Calculations on monoclinic Sr2MnO3 [C2/c] with r²SCAN (remark: not the ground state) yield a unit cell volume of 750.8 Å³ and a number of atoms in the cell of 48.